Simulation summary

LaSeF in P63/mmc, vacant Se site
functional: r²SCAN with HSE06 band edges
remark: further charges may be stable
transition level above valence band (+2/+1): 2.30 eV
transition level below conduction band (+2/+1): 0.33 eV

PdCu5Sb3 in Pmmn
functional: LDA
bulk modulus: 124 GPa